Compound	Space group	System	Method	Remark	Result
CdHg4Te5	No. 82	-	r2SCAN	-	lowest zone-centre optic mode frequency (negative when imaginary) 22.31 cm⁻¹; average κL at 300 K 0.769 W/m·K; phonon thermal conductivity perpendicular to the c-axis at 300 K 0.786 W/m·K; c-axis κ_lat at 300 K 0.737 W/m·K; orientation-averaged phonon thermal conductivity at 300 K for isotopically pure material 0.770 W/m·K
C17H13BrN4O2	P-1	-	r2SCAN+rVV10	-	C–H nearest-neighbor distance 1.08 Å; C–N nearest-neighbor distance 1.15 Å; C–O nearest-neighbor distance 1.22 Å; shortest C–C bond length 1.38 Å; C–Br nearest-neighbor distance 1.90 Å
BaSr3Ir	P21	-	r2SCAN+rVV10	-	theoretical band gap 0.0 eV
HfZrGeSe6	No. 156	-	PET-OMat-S (machine-learned potential)	without LO-TO splitting	highest-frequency Γ mode without LO–TO splitting 188 cm⁻¹
Ba4Te2SeS	P2/m	-	r2SCAN+rVV10	-	dE_g/dP -53.5 meV/GPa; theoretical band gap volume deformation potential 1.99 eV; theoretical logarithmic volume derivative of the minimum direct bandgap 2.00 eV; bulk modulus of elasticity 37.3 GPa
Cs2Rb2OBr2	No. 139	S_O, on 1 of 5 sublattice sites	DD-PBE0	-	theoretical widest DOS gap near the Fermi level EF 3.683 eV; theoretical HOMO-LUMO energy gap ΔEHL 3.683 eV
PbGeI4	No. 12	-	r2SCAN + spin-orbit coupling	-	spin splitting of the valence band 0.00 meV; coefficient α of the SOC-induced valence-band spin splitting 0.00 eV Å; conduction-electron spin splitting 0.00 meV; spin-splitting coefficient αCB 0.00 eV Å
Ba6Ga2Bi	Immm	-	r2SCAN	-	density of states at the Fermi level with spin-orbit coupling 0.39 per eV per atom
Sc3Se4	C2/m	-	r2SCAN	-	ħω_ph at 50% of cumulative ρ(77 K) 16 meV
C2H7ClN4S	No. 14	-	r2SCAN+rVV10 shifted to the HSE06 gap	-	n(0) 1.79; electronic contribution to the dielectric constant 3.20; refractive index n (λ = 589 nm) 1.84; static electronic birefringence 0.161; Δn(589 nm) 0.178; Abbe no. 23
Ca4Ru2O9	No. 14	V_O[0], lattice site 4e, (x, y, z) = (0.13, 0.04, 0.86), at the O-rich chemical potential	r2SCAN	-	formation energy before relaxation 4.19 eV; change in net magnetic moment 0.0 μ_B
Ba2Cu3Ge5	Ibam	-	r2SCAN	-	hyperbolic window width 0.00 eV; ⟨ε2^inter⟩ (800–2500 nm) 34
Ag2Ga2Se3S	No. 5	-	r2SCAN	-	per-atom electron population of the occupied Ag(4d) states 9.9; normalized first moment of the occupied Ag 4d projected density of states about the VBM -3.14 eV; per-atom electron population of the occupied Ga(4s) states 1.0; normalized first moment of the occupied Ga 4s projected density of states about the VBM -7.62 eV; per-atom electron population of the occupied Ga(4p) states 1.7; per-atom electron population of the occupied Se(4p) states 4.6
Ag2HfTe3	P21/m	-	r2SCAN+rVV10	-	Pugh's ductility index (B/G) 1.71; longitudinal sound velocity 2.41 km/s; transverse sound velocity 1.38 km/s; average elastic wave velocity vm 1.54 km/s; Debye temperature 150 K; theoretical minimum κL 0.31 W/m·K
TiRuSi	No. 62	+1% uniaxial strain parallel to [010]	r2SCAN	doubtful: the average over energy may be far from the value at the Fermi level itself, and can even change the other way	DOS within ~0.4 eV of EF 0.429 states/eV per atom
SrTcTeO6	P312	-	r2SCAN	-	electron density-of-states effective mass 4.9 m₀; effective density of states in the conduction band at 300 K 2.7e+20 cm⁻³; ΔE to next CB (same spin) 0.41 eV; effective mass of holes 6.8 m₀; hole density-of-states effective mass 12 m₀; valence band effective density of states Nv at 300 K 1e+21 cm⁻³
TbCoGa	Pnma	-	r2SCAN	-	C44 64.4 GPa; C55 38.5 GPa; C66 26.3 GPa
AgPtPd2	No. 123	-	PBEsol	-	bulk resistivity × MFP, c direction 5.970 10⁻¹⁶ Ω m²; Poisson's ratio νH in the Hill approximation 0.357; vL (polycrystal) 4.473 km/s; polycrystalline transverse sound velocity 2.109 km/s; ΘD (elastic) 286.0 K
AuAgF6	No. 149	-	LDA	-	lowest zone-centre optic mode frequency (negative when imaginary) 68.73 cm⁻¹
ZrTa2P	Cmcm	-	r2SCAN	-	enthalpy of formation -0.8 eV/atom
K3CeSn2Se6	C2/m	-	r2SCAN+rVV10	-	Bader volume averaged over K sites 21.7 Å³; Bader volume averaged over Ce sites 20.0 Å³; Bader volume averaged over Sn sites 22.1 Å³; Bader volume averaged over Se sites 37.3 Å³
Sr2ScAlS5	No. 36	p-type conduction	r2SCAN + spin-orbit coupling	-	Seebeck coefficient at 600 K and a carrier concentration of 1e+18 cm⁻³ 686 uV/K; Seebeck coefficient at 600 K and a carrier concentration of 1e+19 cm⁻³ 489 uV/K; Seebeck coefficient at 600 K and a carrier concentration of 1e+20 cm⁻³ 297 uV/K; Seebeck coefficient at 600 K and a carrier concentration of 1e+21 cm⁻³ 137 uV/K
chalcopyrite ZnGeP2	No. 122	-	SevenNet-0 (machine-learned potential)	-	lowest zone-centre optic mode frequency (negative when imaginary) 89.81 cm⁻¹
FeC6H2O4N2·2H2O	P-1	(010) surface, ending in H over O, H and O, from the bulk band edges	HSE06	-	CBM depth below vacuum 4.2 eV